First-principles data

| Formula | Space group | System | Theory | Calculated band gap [eV] |
|---|---|---|---|---|
| Ni₃Al₂ | P6₃/mmc | - | r2SCAN meta-GGA | 0.00 |
| Ba₅Sb₂O₂ | Cc | - | DD-r2SCANH with spin-orbit coupling | 1.79 |
| NiIrAlGe2 | P4mm | - | r2SCAN meta-GGA | 0.00 |
| Zr₂Ti₄Ga₃N₃ | C2/c | - | r2SCAN meta-GGA | 0.00 |
| AuAsSe | Pca2₁ | - | HSE06 hybrid DFT | 0.80 |
| Y₃CuZn₂ | P-3m1 | - | WC | 0.00 |
| MoGaOCl4 | C2 | - | HSE06 hybrid DFT | 1.41 |
| IrIn₂ | Fddd | -2.25% uniaxial strain along [100], other dimensions held | DFT (PBEsol) | 0.00 |
| tin(IV) pyrophosphate (SnP₂O₇) | P6₃/m | - | HSE06 hybrid DFT | 6.28 |
| Rb₄BeAsP | R3m | - | HSE06 hybrid DFT | 1.44 |
| C₁₆H₁₄F₆N₄O₆S₂Te₂ | P-1 | - | HSE06 hybrid DFT | 2.00 |
| TlTaSe₃ (010) | Pnma | 7.2 Å film | DFT (PBEsol) | 1.39 |
| Ruddlesden-Popper Ba2SnO4 | I4/mmm | +1% uniaxial strain along [110] | r2SCANh | 4.29 |
| TlCl₂Br | Cm | at 4.5 GPa | B1WC | 2.81 |
| Sr2Pb4Te5S | C2/m | on the lattice of Sr2Sn4Te5S | DFT-LDA | 0.98 |
| Y₆C₂O₂N | C2/m | - | HSE06 hybrid DFT | 0.00 |